LuMnO3 (P63cm) / DFT-PBE / cell volume V (Z = 6): 363.6 Å³
Ag2Cs2S4Ti (#132) / DFT-PBEsol / cell volume V (18 atoms): 478.5 Å³ / volume per atom: 26.58 Å³
orthorhombic holmium cobaltite / DFT-r2SCAN / cell volume V (Z = 4): 201.6 Å³
lutetium niobate (#115) / DFT-r2SCAN / cell volume V (6 atoms): 67.29 Å³
GaRbS3 (#14) / r2SCAN+rVV10 / cell volume V: 537.0 Å³ / number of formula units Z: 4
C10H18N4O3 (#63) / r2SCAN+rVV10 / cell volume V (140 atoms): 1123 Å³ / volume per atom: 8.020 Å³
H2S3Si2 (#114) / HSE06+D3 / cell volume V: 489.7 Å³ / number of atoms in the cell: 28
ThCr2Si2-type SrPd2Sb2 (I4/mmm) / MS2 / cell volume V (10 atoms): 232.7 Å³
CdPd2ScY4 (#140) / DFT-r2SCAN / cell volume V (Z = 4): 810.6 Å³
AlGaIn2O6 (#8) / DFT-PBEsol / cell volume V: 231.4 Å³ / number of atoms in the cell: 20 / volume per atom: 11.57 Å³
half-Heusler NiSbTi / DFT-PBEsol / cell volume V (12 atoms): 202.4 Å³ / volume per atom: 16.87 Å³
AuLiAl4 (Cccm) / DFT-PBEsol / cell volume V (Z = 4): 385.4 Å³ / volume per atom: 16.06 Å³
BaFe2O6Sr (#225) / DFT-r2SCAN / cell volume V: 470.0 Å³ / number of formula units Z: 4
Nd6Zn5 (#71) / DFT-r2SCAN / cell volume V: 580.1 Å³ / number of formula units Z: 2 / volume per atom: 26.37 Å³
O8PbV2Zr (#164) / DFT-r2SCAN / cell volume V (Z = 1): 189.7 Å³
scheelite-type BaMoO4 (I41/a) / optB86b-vdW / cell volume V: 399.1 Å³ / number of atoms in the cell: 24
RbKPtC2 (P3m1) / rSCAN / cell volume V (Z = 1): 124.5 Å³ / volume per atom: 24.91 Å³
Ag2PbS2Se2Sn (#5) / SevenNet-0 (machine-learned potential) / cell volume V: 432.7 Å³ / number of atoms in the cell: 16 / volume per atom: 27.04 Å³
NiAs-type aluminum arsenide (#194) / r2SCAN-L / cell volume V (Z = 2): 72.51 Å³
Mg2Zn3Se2Te3 (R3m) / DFT (LDA) / cell volume V (hexagonal axes): 809.9 Å³ / number of atoms in the cell: 30 / volume per atom: 27.00 Å³
Al4AuPd2 (#65) / rev-vdW-DF2 / cell volume V (Z = 2): 224.7 Å³ / volume per atom: 16.05 Å³
Au3F4IrO (#2) / DFT-r2SCAN / cell volume V: 272.7 Å³ / number of formula units Z: 2
LaLiOSe (#129) / r2SCAN+D3(BJ) / cell volume V (8 atoms): 149.1 Å³ / volume per atom: 18.64 Å³
CoF4Rb (#189) / r2SCAN+U / cell volume V (Z = 3): 282.6 Å³ / volume per atom: 15.70 Å³
anatase titanium dioxide (#141) / SCAN+rVV10 / cell volume V: 136.1 Å³ / number of atoms in the cell: 12 / volume per atom: 11.34 Å³
BiLi5O (#19) / DFT-r2SCAN / cell volume V: 435.4 Å³ / number of formula units Z: 4
ZrTi7N8 (C2/m) / PET-OMat-S (machine-learned potential) / cell volume V: 318.8 Å³ / number of formula units Z: 2
Bi2Ti (#70) / DFT-PBEsol / cell volume V (Z = 16): 1129 Å³
AlGa5N6 (#8) / PET-OMat-S (machine-learned potential) / cell volume V: 277.5 Å³ / number of atoms in the cell: 24
As2GaIn2Sb (#156) / DFT-PBEsol / cell volume V: 170.4 Å³ / number of formula units Z: 1 / volume per atom: 28.40 Å³
NiPtSi2 (#31) / DFT-PBEsol / cell volume V: 107.6 Å³ / number of atoms in the cell: 8 / volume per atom: 13.45 Å³
lead (#225) / r2SCAN+rVV10 / cell volume V (4 atoms): 121.8 Å³